First-principles data

[DFT (PBEsol)] beta1-AlCu3, under biaxial strain of +2.4% in the (001) plane (remark: without LO-TO splitting): maximum zone-center phonon frequency (no LO-TO splitting) = 296 cm⁻¹
[G₀W₀@HSE06] K2NiFeO4 (I-4), start: HSE06: bandgap from single-shot GW on top of HSE06 = 3.86 eV, minimum spin-conserving direct band gap (HSE06+G0W0) = 3.92 eV, spin splitting of the conduction band edge (HSE06+G0W0) = 1.17 eV, splitting between majority- and minority-spin valence band edges in HSE06-based G0W0 = 0.53 eV
[DFT (PBE)] PdNpTe (P63/mmc): formation enthalpy = -0.5 eV per atom
[G₀W₀@r2SCAN, before the exciton] Al2Ca2O7Si (P21): calculated QP gap E_g (G₀W₀, no e–h interaction) = 7.44 eV